Simulation summary

Crystal	Space group	System	Functional	Result
sodalite-type tetracalcium trialuminate	-	-	r2SCAN meta-GGA	share of the heat-carrying phonons' scattering that is by four-phonon collisions at 300 K by the Boltzmann equation in r2SCAN 7.5 %
Zn5Ga12O2N14	Imm2	temperature: 300	r2SCAN meta-GGA	share of the heat-carrying phonons' scattering that is by four-phonon collisions at 300 K by the Boltzmann equation in r2SCAN 5.2 %; free path beyond which half of the heat is carried at 300 K by the Boltzmann equation in r2SCAN 256.4 nm
strontium gallium bismuth antimonide Sr11GaBi6Sb3	Iba2	temperature: 300	r2SCAN+rVV10	share of the heat-carrying phonons' scattering that is by four-phonon collisions at 300 K by the Boltzmann equation in r2SCAN 7.0 %; free path beyond which half of the heat is carried at 300 K by the Boltzmann equation in r2SCAN 25.8 nm
K2NiF4-type MnSr2O4	-	temperature: 300	r2SCAN meta-GGA	share of the heat-carrying phonons' scattering that is by four-phonon collisions at 300 K by the Boltzmann equation in r2SCAN 5.6 %; free path beyond which half of the heat is carried at 300 K by the Boltzmann equation in r2SCAN 47.9 nm